Simulation summary

hexagonal Cu₂Mg (space group No. 191) was studied in WC, where its elastic constant C13 equals 51.28 GPa, its elastic constant C33 equals 122.6 GPa, its elastic constant C44 equals 30.75 GPa, its Voigt-Reuss-Hill Poisson ratio ν_VRH equals 0.307, its longitudinal sound velocity v_l (polycrystalline) equals 5.020 km/s and its polycrystalline transverse sound velocity equals 2.649 km/s.
Within PBEsol, nickeline (NiAs) is found to have an elastic constant C13 of 113.2 GPa, an elastic constant C33 of 242.3 GPa, an elastic constant C44 of 65.08 GPa, a Voigt-Reuss-Hill Poisson ratio ν_VRH of 0.345, a longitudinal sound velocity v_l (polycrystalline) of 5.319 km/s and a polycrystalline transverse sound velocity of 2.589 km/s.
Within r2SCAN, trigonal VTiCN (space group No. 156) is found to have an elastic constant C13 of 134.2 GPa, an elastic constant C33 of 652.0 GPa, an elastic constant C44 of 90.99 GPa, a Drude ħω_p (rms average over x, y and z) of 3.017 eV, an intraband plasma frequency ω_p (E ∥ ab) of 2.534 eV and an intraband plasma frequency ω_p (E ∥ c) of 3.803 eV.
Within PBEsol, tetragonal Al₃Co (space group No. 123) is found to have an elastic constant C13 of 65.16 GPa, an elastic constant C33 of 164.2 GPa, an elastic constant C44 of 11.00 GPa and a Voigt-Reuss-Hill Poisson ratio ν_VRH of 0.357.
tetragonal ordered Sc₀.₅In₀.₅N (space group No. 115) was studied in PBEsol, where its elastic constant C13 equals 122.9 GPa, its elastic constant C33 equals 165.9 GPa, its elastic constant C44 equals 60.87 GPa, its Voigt-Reuss-Hill Poisson ratio ν_VRH equals 0.359, its longitudinal sound velocity v_l (polycrystalline) equals 6.155 km/s and its polycrystalline transverse sound velocity equals 2.888 km/s.
Within PBEsol, trigonal ZnSiN₂ (space group No. 156) is found to have an elastic constant C13 of 90.84 GPa, an elastic constant C33 of 401.6 GPa, an elastic constant C44 of 73.00 GPa, a Voigt-Reuss-Hill Poisson ratio ν_VRH of 0.281, a longitudinal sound velocity v_l (polycrystalline) of 8.006 km/s and a polycrystalline transverse sound velocity of 4.421 km/s.
Within PBEsol, hexagonal YTe (space group No. 187) is found to have an elastic constant C13 of 47.93 GPa, an elastic constant C33 of 142.8 GPa, an elastic constant C44 of 62.06 GPa, a Voigt-Reuss-Hill Poisson ratio ν_VRH of 0.257, a longitudinal sound velocity v_l (polycrystalline) of 4.303 km/s and a polycrystalline transverse sound velocity of 2.462 km/s.
trigonal WTiN (space group No. 156) was studied in PBEsol, where its elastic constant C13 equals 191.7 GPa, its elastic constant C33 equals 467.8 GPa, its elastic constant C44 equals 126.5 GPa, its Drude ħω_p (rms average over x, y and z) equals 5.435 eV, its intraband plasma frequency ω_p (E ∥ ab) equals 5.293 eV and its intraband plasma frequency ω_p (E ∥ c) equals 5.710 eV.
anti-CdCl2-type Cs₂O (under 3 GPa pressure) was studied in PBEsol, where its elastic constant C13 equals 25.33 GPa, its elastic constant C33 equals 42.22 GPa, its elastic constant C44 equals 11.42 GPa, its Voigt-Reuss-Hill Poisson ratio ν_VRH equals 0.351, its longitudinal sound velocity v_l (polycrystalline) equals 2.809 km/s and its polycrystalline transverse sound velocity equals 1.345 km/s.
Within PBEsol, Ru2RhPt (space group I4/mmm) is found to have an elastic constant C13 of 224.3 GPa, an elastic constant C33 of 506.0 GPa, an elastic constant C44 of 237.3 GPa, a Drude ħω_p (rms average over x, y and z) of 8.889 eV, an intraband plasma frequency ω_p (E ∥ ab) of 8.853 eV and an intraband plasma frequency ω_p (E ∥ c) of 8.962 eV.
Within PBEsol, AlB2-type ScB₂ (under 10 GPa pressure) is found to have an elastic constant C13 of 106.4 GPa, an elastic constant C33 of 434.6 GPa, an elastic constant C44 of 222.7 GPa, a Voigt-Reuss-Hill Poisson ratio ν_VRH of 0.141, a longitudinal sound velocity v_l (polycrystalline) of 11.72 km/s and a polycrystalline transverse sound velocity of 7.575 km/s.
Within PBEsol, tetragonal VZrC₂ (space group No. 123) is found to have an elastic constant C13 of 108.4 GPa, an elastic constant C33 of 578.5 GPa, an elastic constant C44 of 162.7 GPa, a Drude ħω_p (rms average over x, y and z) of 4.594 eV, an intraband plasma frequency ω_p (E ∥ ab) of 4.137 eV and an intraband plasma frequency ω_p (E ∥ c) of 5.392 eV.